DFT results

Calculations on BaPtBiO6 (No. 149) with SevenNet-l3i5 (machine-learned potential) yield a cell volume V of 153.8 Å³ and a number of atoms in the cell of 9.
Calculations on NdTeF (No. 67) with PBEsol yield a unit cell volume (Z = 4) of 257.2 Å³.
Calculations on Hf2WSi2Ge (No. 65) with PBEsol (remark: doubtful: it relaxed to a cell whose proportions differ from the given one's by over 8%) yield a volume of the unit cell (12 atoms) of 195.6 Å³.
Calculations on Cu4SnGeTe6 (No. 8) with PET-OMat-S (machine-learned potential) yield a cell volume V of 683.4 Å³ and a number of atoms in the cell of 24.
Calculations on BiPtAlO6 (No. 163) with r2SCAN yield a conventional cell volume (18 atoms) of 199.4 Å³ and a volume per atom of 11.08 Å³.
With r2SCAN, we obtain for Hf3Zr3CoAl2 (No. 189) a conventional cell volume (Z = 1) of 177.1 Å³ and a volume per atom of 19.68 Å³.
With optB86b-vdW, we obtain for SnZnSe2 (No. 160) a cell volume V (hexagonal axes, Z = 3) of 329.9 Å³.
With PBE, we obtain for Ca2VNbO6 (P4/mmm) a cell volume (10 atoms) of 122.0 Å³.
Calculations on MgAg2SiS4 (No. 82) with LDA yield a cell volume (16 atoms) of 327.2 Å³.
With HSE06, we obtain for Nb2W4C3N3 (No. 156) a cell volume V of 125.4 Å³, a number of atoms in the cell of 12 and a volume per atom of 10.45 Å³.
With PBEsol, we obtain for cubic VFeSb a unit cell volume (12 atoms) of 187.4 Å³.
Calculations on FePt4Ni7 (No. 2) with PBEsol yield a conventional cell volume of 146.0 Å³ and a number of formula units Z of 1.
With PBEsol, we obtain for BeAg2SnS4 (No. 82) a unit cell volume (16 atoms) of 328.9 Å³ and a volume per atom of 20.56 Å³.
With PBEsol, we obtain for AgAu4In5 (No. 6) a unit cell volume of 210.1 Å³ and a number of atoms in the cell of 10.
Calculations on AlB2-type ZrB2 (P6/mmm) with rVV10 yield a unit-cell volume (3 atoms) of 31.17 Å³.
Calculations on PbMnO3 (R-3) with r²SCAN+U+rVV10 yield a cell volume V (hexagonal axes) of 441.6 Å³ and a number of formula units Z of 6.
With r2SCAN, we obtain for CaAgP (No. 62) a unit cell volume (Z = 4) of 239.5 Å³.
With PBEsol+D3(BJ), we obtain for Ag2MgSiO4 (No. 12) a cell volume V of 175.9 Å³, a number of formula units Z of 2 and a volume per atom of 10.99 Å³.
With r2SCAN, we obtain for CaCr2In4 (I4/mmm) (remark: not the ground state) a unit cell volume (14 atoms) of 314.6 Å³.
Calculations on RaV2H6 (No. 227) with r2SCAN yield a cell volume V of 808.6 Å³ and a number of formula units Z of 8.
With r²SCAN+rVV10, we obtain for BiSnTe4 (P-3m1) a unit-cell volume (Z = 2) of 404.8 Å³.
With r2SCAN, we obtain for BaCa4Bi2O2 (No. 25) a cell volume V (9 atoms) of 238.4 Å³.
Calculations on B7NP6 (No. 160) with MACE-MPA-0 (machine-learned potential) yield a unit cell volume (hexagonal axes) of 454.3 Å³ and a number of atoms in the cell of 42.
With GFN1-xTB (tight binding), we obtain for Ti2C (dititanium carbide) (No. 63) (remark: doubtful: it relaxed to a cell whose proportions differ from the given one's by over 8%) a cell volume V (12 atoms) of 152.7 Å³ and a volume per atom of 12.72 Å³.
Calculations on AgHg2GaTe4 (I-42m) with LDA yield a cell volume of 505.5 Å³ and a number of formula units Z of 2.
With r2SCAN, we obtain for NbO2 (niobium dioxide) (No. 14) a volume of the unit cell of 140.6 Å³, a number of atoms in the cell of 12 and a volume per atom of 11.72 Å³.
With r2SCAN, we obtain for NbW2Al (I41/amd) a unit cell volume of 515.8 Å³, a number of atoms in the cell of 32 and a volume per atom of 16.12 Å³.
With MACE-MPA-0 (machine-learned potential), we obtain for LiCdO2 (No. 166) a conventional cell volume (hexagonal axes, 12 atoms) of 137.9 Å³.
With HSE06, we obtain for SnSi3 (R3m) a volume of the unit cell (hexagonal axes, 24 atoms) of 563.0 Å³ and a volume per atom of 23.46 Å³.
With r2SCAN, we obtain for KTlBiF6 (No. 159) a unit-cell volume of 558.7 Å³ and a number of formula units Z of 4.
Calculations on Cu2HgCl2Br2 (No. 5) with Hartree-Fock yield a unit cell volume of 464.6 Å³ and a number of atoms in the cell of 14.
Calculations on Sc4Mg3 (No. 139) with r²SCAN+rVV10 yield a unit-cell volume (Z = 2) of 328.3 Å³.